First-principles data

Q: What does r²SCAN+rVV10 give for Cs2CePm2Se6 (C2/m)?
A: The distance to the next valence band is 0.00 eV.